Simulation summary

YHf2Co2 [I4/mmm, #139] by r²SCAN -> real permittivity ε′ at 633 nm 8.2, dielectric loss factor ε″ at 633 nm wavelength 19
Y4PtGa3 [Pmm2, #25] by r²SCAN -> real permittivity ε′ at 633 nm -2.5, dielectric loss factor ε″ at 633 nm wavelength 15
LaRhAuGa2 [P4/nmm] by r²SCAN -> real permittivity ε′ at 633 nm -3.8, dielectric loss factor ε″ at 633 nm wavelength 16
Ir4PtIn5 [P4/mmm, #123] by r²SCAN -> real permittivity ε′ at 633 nm -1.2, dielectric loss factor ε″ at 633 nm wavelength 13
Ba3GaAlSi2 [Imm2] by r²SCAN -> real permittivity ε′ at 633 nm 7.0, dielectric loss factor ε″ at 633 nm wavelength 13
LaCu6Ga6 [Immm, #71] by r²SCAN -> real permittivity ε′ at 633 nm -4.1, dielectric loss factor ε″ at 633 nm wavelength 33
LaMg3Sn2 [C2/m, #12] by r²SCAN -> real permittivity ε′ at 633 nm 4.8, dielectric loss factor ε″ at 633 nm wavelength 22
Y2RhAgAl4 [Amm2] by r²SCAN -> real permittivity ε′ at 633 nm -3.2, dielectric loss factor ε″ at 633 nm wavelength 19
BaYMg4 [F-43m] by r²SCAN -> real permittivity ε′ at 633 nm -4.7, dielectric loss factor ε″ at 633 nm wavelength 7.3
Nb12Rh3Ir [Pmmm, #47] by r²SCAN -> real permittivity ε′ at 633 nm -5.4, dielectric loss factor ε″ at 633 nm wavelength 37
V2WPd [Cmmm, #65] by r²SCAN -> real permittivity ε′ at 633 nm -0.16, dielectric loss factor ε″ at 633 nm wavelength 30
BaMgAl [I4/mmm, #139] by r²SCAN -> real permittivity ε′ at 633 nm -4.1, dielectric loss factor ε″ at 633 nm wavelength 21
Hf5Ti5Si6 [Amm2] by r²SCAN -> real permittivity ε′ at 633 nm 8.2, dielectric loss factor ε″ at 633 nm wavelength 28
PdAu3Al2 [C2/m, #12] by r²SCAN -> real permittivity ε′ at 633 nm -13, dielectric loss factor ε″ at 633 nm wavelength 14
Sr2PdAuAs2 [P-6m2] by r²SCAN -> real permittivity ε′ at 633 nm 8.1, dielectric loss factor ε″ at 633 nm wavelength 6.4
LaPd2Al [P63/mmc] by r²SCAN -> real permittivity ε′ at 633 nm -2.8, dielectric loss factor ε″ at 633 nm wavelength 9.6
Ca3Hf2ZrAs6 [C2/m, #12] by r²SCAN -> real permittivity ε′ at 633 nm 3.3, dielectric loss factor ε″ at 633 nm wavelength 16
LiAu3Sn4 [P63mc, #186] by r²SCAN -> real permittivity ε′ at 633 nm -16, dielectric loss factor ε″ at 633 nm wavelength 30
LaPd7Cu5 [Imm2, #44] by r²SCAN -> real permittivity ε′ at 633 nm -3.0, dielectric loss factor ε″ at 633 nm wavelength 20
CaMgAuZn [F-43m, #216] by r²SCAN -> real permittivity ε′ at 633 nm -17, dielectric loss factor ε″ at 633 nm wavelength 5.1
ScCu5Au6 [Cmmm, #65] by r²SCAN -> real permittivity ε′ at 633 nm -6.9, dielectric loss factor ε″ at 633 nm wavelength 14
La2Rh2Al [Immm] by r²SCAN -> real permittivity ε′ at 633 nm 2.5, dielectric loss factor ε″ at 633 nm wavelength 15
Ta3Al2C [P4132, #213] by r²SCAN -> real permittivity ε′ at 633 nm 3.1, dielectric loss factor ε″ at 633 nm wavelength 27
SrCu2GeSi [I4mm, #107] by r²SCAN -> real permittivity ε′ at 633 nm 1.7, dielectric loss factor ε″ at 633 nm wavelength 7.9